Calculated properties

alpha-YPS | r2SCAN shifted to the HSE06 gap | refractive index at long wavelengths: 1.77 | electronic permittivity: 3.13 | refractive index at 589 nm: 1.79 | birefringence at long wavelengths: 0.028 | birefringence at 589 nm: 0.029 | Abbe number: 63; vs experimental value: Y2Si2O7 (phase not stated): refractive index 1.731 (at 589 nm, least principal value)
Rb$_{3}$NdTb$_{2}$S$_{6}$ [C2/m, No. 12] | r2SCAN+rVV10 shifted to the HSE06 gap | refractive index at long wavelengths: 2.16 | electronic permittivity: 4.65 | refractive index at 589 nm: 2.26 | birefringence at long wavelengths: 0.096 | birefringence at 589 nm: 0.122 | Abbe number: 15
TlYO$_{3}$ [R$\bar{3}$, No. 148] | r2SCAN shifted to the HSE06 gap | refractive index at long wavelengths: 2.13 | electronic permittivity: 4.55 | refractive index at 589 nm: 2.22 | birefringence at long wavelengths: 0.081 | birefringence at 589 nm: 0.084 | Abbe number: 16
RuTeSe [P2$_{1}$/c, No. 14] | r2SCAN shifted to the HSE06 gap | refractive index at long wavelengths: 3.82 | electronic permittivity: 14.6 | refractive index at 589 nm: 5.06 | birefringence at long wavelengths: 0.346 | birefringence at 589 nm: 0.897 | onset of direct absorption at 1 per μm: 1.92 eV
Ba2LaSbO6 [R-3] | r2SCAN shifted to the HSE06 gap | refractive index at long wavelengths: 1.94 | electronic permittivity: 3.76 | refractive index at 589 nm: 1.97 | birefringence at long wavelengths: 0.018 | birefringence at 589 nm: 0.019 | Abbe number: 43
Ag$_{4}$P$_{3}$Se$_{4}$ [P$\bar{1}$, No. 2] | r2SCAN shifted to the HSE06 gap | refractive index at long wavelengths: 2.82 | electronic permittivity: 7.97 | refractive index at 589 nm: 3.29 | birefringence at long wavelengths: 0.233 | birefringence at 589 nm: 0.309 | onset of direct absorption at 1 per μm: 2.09 eV
KBiIn$_{2}$Cl$_{6}$ [R3, No. 146] | r2SCAN shifted to the HSE06 gap + spin-orbit coupling | refractive index at long wavelengths: 2.02 | electronic permittivity: 4.06 | refractive index at 589 nm: 2.12 | birefringence at long wavelengths: 0.017 | birefringence at 589 nm: 0.018 | Abbe number: 12
K4BiIn3O8 [R-3m] | r2SCAN shifted to the HSE06 gap | refractive index at long wavelengths: 1.98 | electronic permittivity: 3.94 | refractive index at 589 nm: 2.05 | birefringence at long wavelengths: 0.112 | birefringence at 589 nm: 0.126 | Abbe number: 19
AgSbOS [Pbcm, No. 57] | r2SCAN shifted to the HSE06 gap | refractive index at long wavelengths: 2.77 | electronic permittivity: 7.66 | refractive index at 589 nm: 3.11 | birefringence at long wavelengths: 0.239 | birefringence at 589 nm: 0.401 | onset of direct absorption at 1 per μm: 2.41 eV
SmPS$_{4}$ [I4$_{1}$/acd, No. 142] | r2SCAN shifted to the HSE06 gap | refractive index at long wavelengths: 2.34 | electronic permittivity: 5.49 | refractive index at 589 nm: 2.45 | birefringence at long wavelengths: 0.042 | birefringence at 589 nm: 0.049 | Abbe number: 16
KAtO$_{3}$ [R3m, No. 160] | r2SCAN shifted to the HSE06 gap + spin-orbit coupling | refractive index at long wavelengths: 2.60 | electronic permittivity: 6.77 | refractive index at 589 nm: 2.59 | birefringence at long wavelengths: 0.431 | birefringence at 589 nm: 0.270 | onset of direct absorption at 1 per μm: 0.98 eV
Li$_{2}$Nb$_{4}$O$_{11}$ [C2/c, No. 15] | r2SCAN shifted to the HSE06 gap | refractive index at long wavelengths: 2.23 | electronic permittivity: 4.95 | refractive index at 589 nm: 2.31 | birefringence at long wavelengths: 0.101 | birefringence at 589 nm: 0.118 | Abbe number: 20
Sr(SH)Cl [C2/m] | r2SCAN+rVV10 shifted to the HSE06 gap | refractive index at long wavelengths: 1.72 | electronic permittivity: 2.97 | refractive index at 589 nm: 1.75 | birefringence at long wavelengths: 0.025 | birefringence at 589 nm: 0.030 | Abbe number: 33
C19H13BrO2 [P21] | r2SCAN+rVV10 shifted to the HSE06 gap | refractive index at long wavelengths: 1.86 | electronic permittivity: 3.46 | refractive index at 589 nm: 1.93 | birefringence at long wavelengths: 0.182 | birefringence at 589 nm: 0.220 | Abbe number: 16
Cs$_{2}$MgGeTe$_{4}$ [I$\bar{4}$2m, No. 121] | r2SCAN+rVV10 shifted to the HSE06 gap | refractive index at long wavelengths: 2.42 | electronic permittivity: 5.85 | refractive index at 589 nm: 2.72 | birefringence at long wavelengths: 0.177 | birefringence at 589 nm: 0.225 | onset of direct absorption at 1 per μm: 2.34 eV
Fr$_{2}$TlPdF$_{6}$ [Fm$\bar{3}$m, No. 225] | r2SCAN shifted to the HSE06 gap | refractive index at long wavelengths: 1.95 | electronic permittivity: 3.80 | refractive index at 589 nm: 2.03 | onset of direct absorption at 1 per μm: 1.82 eV | theoretical onset above band gap: 0.20 eV | onset of direct absorption at 10 per μm: 2.01 eV
Li$_{2}$UPuF$_{8}$ [I$\bar{4}$, No. 82] | r2SCAN+U shifted to the HSE06 gap | refractive index at long wavelengths: 1.66 | electronic permittivity: 2.74 | refractive index at 589 nm: 1.42 | birefringence at long wavelengths: 0.176 | birefringence at 589 nm: 0.413 | onset of direct absorption at 1 per μm: 1.62 eV
C8H16N2NiS2 [C2/c] | r2SCAN+rVV10 shifted to the HSE06 gap | refractive index at long wavelengths: 1.80 | electronic permittivity: 3.23 | refractive index at 589 nm: 1.83 | birefringence at long wavelengths: 0.128 | birefringence at 589 nm: 0.143 | Abbe number: 34
In$_{2}$GeF$_{6}$ [P$\bar{3}$m1, No. 164] | r2SCAN shifted to the HSE06 gap | refractive index at long wavelengths: 1.81 | electronic permittivity: 3.27 | refractive index at 589 nm: 1.86 | birefringence at long wavelengths: 0.028 | birefringence at 589 nm: 0.033 | Abbe number: 20
LiAgGa$_{2}$Se$_{4}$ [I$\bar{4}$, No. 82] | r2SCAN shifted to the HSE06 gap | refractive index at long wavelengths: 2.48 | electronic permittivity: 6.14 | refractive index at 589 nm: 2.70 | birefringence at long wavelengths: 0.015 | birefringence at 589 nm: 0.004 | onset of direct absorption at 1 per μm: 2.42 eV
Li$_{2}$FeWO$_{6}$ [P1, No. 1] | r2SCAN+U shifted to the HSE06 gap | refractive index at long wavelengths: 2.71 | electronic permittivity: 7.35 | refractive index at 589 nm: 3.30 | birefringence at long wavelengths: 0.528 | birefringence at 589 nm: 1.291 | onset of direct absorption at 1 per μm: 1.47 eV
BaZnZr$_{2}$N$_{4}$ [Cmcm, No. 63] | r2SCAN shifted to the HSE06 gap | refractive index at long wavelengths: 2.79 | electronic permittivity: 7.78 | refractive index at 589 nm: 3.14 | birefringence at long wavelengths: 0.143 | birefringence at 589 nm: 0.446 | onset of direct absorption at 1 per μm: 1.95 eV
CeAgF5 [C2/c] | r2SCAN shifted to the HSE06 gap | refractive index at long wavelengths: 1.70 | electronic permittivity: 2.90 | refractive index at 589 nm: 1.85 | birefringence at long wavelengths: 0.333 | birefringence at 589 nm: 0.535 | onset of direct absorption at 1 per μm: 2.61 eV
Ca$_{2}$Ag$_{3}$RuO$_{6}$ [C2/m, No. 12] | r2SCAN shifted to the HSE06 gap | refractive index at long wavelengths: 2.43 | electronic permittivity: 5.90 | refractive index at 589 nm: 2.78 | birefringence at long wavelengths: 0.142 | birefringence at 589 nm: 0.295 | onset of direct absorption at 1 per μm: 2.02 eV
BaYAgTe$_{3}$ [C2/m, No. 12] | r2SCAN+rVV10 shifted to the HSE06 gap | refractive index at long wavelengths: 2.80 | electronic permittivity: 7.86 | refractive index at 589 nm: 3.24 | birefringence at long wavelengths: 0.059 | birefringence at 589 nm: 0.086 | onset of direct absorption at 1 per μm: 1.81 eV
marcasite-type ruthenium diarsenide [Pnnm, No. 58] | r2SCAN shifted to the HSE06 gap | refractive index at long wavelengths: 4.11 | electronic permittivity: 16.9 | refractive index at 589 nm: 4.99 | birefringence at long wavelengths: 0.568 | birefringence at 589 nm: 0.692 | onset of direct absorption at 1 per μm: 1.57 eV
Ca$_{3}$Cd$_{2}$O$_{5}$ [C2/m, No. 12] | r2SCAN shifted to the HSE06 gap | refractive index at long wavelengths: 1.98 | electronic permittivity: 3.94 | refractive index at 589 nm: 2.04 | birefringence at long wavelengths: 0.011 | birefringence at 589 nm: 0.013 | Abbe number: 25
Li3As [P63/mmc] | r2SCAN shifted to the HSE06 gap | refractive index at long wavelengths: 2.60 | electronic permittivity: 6.75 | refractive index at 589 nm: 2.93 | birefringence at long wavelengths: 0.038 | birefringence at 589 nm: 0.088 | onset of direct absorption at 1 per μm: 2.60 eV; vs experimental value: refractive index 2.28 (at 589 nm)
Cs2NaCeF6 [Fm-3m] | r2SCAN+U shifted to the HSE06 gap | refractive index at long wavelengths: 1.49 | electronic permittivity: 2.22 | refractive index at 589 nm: 1.50 | Abbe number: 87 | onset of direct absorption at 1 per μm: 5.98 eV | theoretical onset above band gap: 1.49 eV
Cs$_{2}$RuI$_{2}$F$_{4}$ [C2/m, No. 12] | r2SCAN+rVV10 shifted to the HSE06 gap | refractive index at long wavelengths: 1.95 | electronic permittivity: 3.81 | refractive index at 589 nm: 1.98 | birefringence at long wavelengths: 0.577 | birefringence at 589 nm: 0.806 | onset of direct absorption at 1 per μm: 1.79 eV
LiTlHgS$_{2}$ [C2/m, No. 12] | r2SCAN+rVV10 shifted to the HSE06 gap | refractive index at long wavelengths: 2.64 | electronic permittivity: 6.98 | refractive index at 589 nm: 3.04 | birefringence at long wavelengths: 0.207 | birefringence at 589 nm: 0.458 | onset of direct absorption at 1 per μm: 2.24 eV
C$_{26}$H$_{42}$Si$_{2}$ [P$\bar{1}$, No. 2] | r2SCAN+rVV10 shifted to the HSE06 gap | refractive index at long wavelengths: 1.88 | electronic permittivity: 3.53 | refractive index at 589 nm: 2.06 | birefringence at long wavelengths: 0.808 | birefringence at 589 nm: 1.172 | onset of direct absorption at 1 per μm: 3.30 eV